Tl₃TiCl₆ (space group P2₁/c)
functional: r2SCAN+U+rVV10
electron DOS mass m_de: 4.9 m_0
effective conduction band density of states (300 K): 2.7e+20 per cm³
ΔE to next CB (same spin): 0.00 eV
energy of the opposite-spin conduction band minimum above the CBM: 0.53 eV
effective mass (holes): 5.4 m_0
m_h* (DOS): 4.6 m_0

BaPb2Se3 (space group Immm)
functional: r2SCAN+rVV10
electron DOS mass m_de: 0.81 m_0
effective conduction band density of states (300 K): 1.8e+19 per cm³
spacing of the two lowest CBs: 0.06 eV
effective mass (holes): 0.38 m_0
m_h* (DOS): 0.75 m_0
valence band effective density of states N_v at 300 K: 1.6e+19 per cm³

LiBaCeTe₃ (space group Cmcm)
functional: r2SCAN+rVV10
electron DOS mass m_de: 0.62 m_0
effective conduction band density of states (300 K): 1.2e+19 per cm³
ΔE to next CB (same spin): 0.18 eV
m_h* (DOS): 30 m_0
valence band effective density of states N_v at 300 K: 4.2e+21 per cm³
E(VB) − E(VB−1) in the spin channel of the valence-band maximum: 0.00 eV

Sc2Hf2O7 (space group C2/m)
functional: r2SCAN
electron DOS mass m_de: 2.9 m_0
effective conduction band density of states (300 K): 1.2e+20 per cm³
spacing of the two lowest CBs: 0.36 eV
effective mass (holes): 3.1 m_0
m_h* (DOS): 3.8 m_0
valence band effective density of states N_v at 300 K: 1.9e+20 per cm³

Sb₂Si₃O₉ (space group P6₃/m)
functional: r2SCAN+rVV10
electron DOS mass m_de: 3.8 m_0
effective conduction band density of states (300 K): 1.9e+20 per cm³
spacing of the two lowest CBs: 0.20 eV
effective mass (holes): 1.7 m_0
m_h* (DOS): 1.8 m_0
valence band effective density of states N_v at 300 K: 6.3e+19 per cm³

BaCu(SeO3)2 (space group Pmn21)
functional: r2SCAN
electron DOS mass m_de: 3.7 m_0
effective conduction band density of states (300 K): 1.8e+20 per cm³
ΔE to next CB (same spin): 0.05 eV
energy of the opposite-spin conduction band minimum above the CBM: 2.46 eV
effective mass (holes): 3.0 m_0
m_h* (DOS): 4.6 m_0

SbBO3 (space group P21/c)
functional: r2SCAN+rVV10
electron DOS mass m_de: 1.0 m_0
effective conduction band density of states (300 K): 2.5e+19 per cm³
spacing of the two lowest CBs: 1.04 eV
effective mass (holes): 1.8 m_0
m_h* (DOS): 1.9 m_0
valence band effective density of states N_v at 300 K: 6.7e+19 per cm³

C₇H₁₄ClNO₆ (space group P1̄)
functional: r2SCAN+rVV10
electron DOS mass m_de: 15 m_0
effective conduction band density of states (300 K): 1.4e+21 per cm³
spacing of the two lowest CBs: 0.01 eV
effective mass (holes): 24 m_0
m_h* (DOS): 13 m_0
valence band effective density of states N_v at 300 K: 1.2e+21 per cm³

NaLiIn2Cl4 (space group P1)
functional: r2SCAN+rVV10
electron DOS mass m_de: 0.47 m_0
effective conduction band density of states (300 K): 8.2e+18 per cm³
spacing of the two lowest CBs: 1.46 eV
effective mass (holes): 0.44 m_0
m_h* (DOS): 0.60 m_0
valence band effective density of states N_v at 300 K: 1.2e+19 per cm³

Rb₂KGaSb₂ (space group Ibam)
functional: r2SCAN+rVV10
electron DOS mass m_de: 0.97 m_0
effective conduction band density of states (300 K): 2.4e+19 per cm³
spacing of the two lowest CBs: 0.35 eV
effective mass (holes): 1.5 m_0
m_h* (DOS): 4.1 m_0
valence band effective density of states N_v at 300 K: 2.1e+20 per cm³

CaCrP₂O₇ (space group P1̄)
functional: r2SCAN+U
electron DOS mass m_de: 2.4 m_0
effective conduction band density of states (300 K): 9.2e+19 per cm³
ΔE to next CB (same spin): 0.00 eV
energy of the opposite-spin conduction band minimum above the CBM: 1.17 eV
effective mass (holes): 31 m_0
m_h* (DOS): 15 m_0

Ni(NO₃)₂ (space group Pmn2₁)
functional: r2SCAN+U
electron DOS mass m_de: 7.7 m_0
effective conduction band density of states (300 K): 5.4e+20 per cm³
ΔE to next CB (same spin): 0.00 eV
effective mass (holes): 4.2 m_0
m_h* (DOS): 11 m_0
valence band effective density of states N_v at 300 K: 8.8e+20 per cm³

C₁₄H₁₈Cl₂N₂PdS₂ (space group P2₁/c)
functional: r2SCAN+rVV10
electron DOS mass m_de: 13 m_0
effective conduction band density of states (300 K): 1.2e+21 per cm³
spacing of the two lowest CBs: 0.00 eV
effective mass (holes): 6.4 m_0
m_h* (DOS): 4.4 m_0
valence band effective density of states N_v at 300 K: 2.3e+20 per cm³

Ag₂MnGeS₄ (space group I4̄)
functional: r2SCAN
electron DOS mass m_de: 0.30 m_0
effective conduction band density of states (300 K): 4e+18 per cm³
ΔE to next CB (same spin): 0.41 eV
effective mass (holes): 2.9 m_0
m_h* (DOS): 6.9 m_0
valence band effective density of states N_v at 300 K: 4.6e+20 per cm³

RbBrF₂ (space group R3̄m)
functional: r2SCAN
electron DOS mass m_de: 1.3 m_0
effective conduction band density of states (300 K): 3.6e+19 per cm³
spacing of the two lowest CBs: 2.83 eV
effective mass (holes): 5.8 m_0
m_h* (DOS): 8.2 m_0
valence band effective density of states N_v at 300 K: 5.9e+20 per cm³

Cs₂RbPuF₆ (space group Fm3̄m)
functional: r2SCAN
electron DOS mass m_de: 34 m_0
effective conduction band density of states (300 K): 5e+21 per cm³
ΔE to next CB (same spin): 0.00 eV
energy of the opposite-spin conduction band minimum above the CBM: 0.17 eV
m_h* (DOS): 29 m_0
valence band effective density of states N_v at 300 K: 3.8e+21 per cm³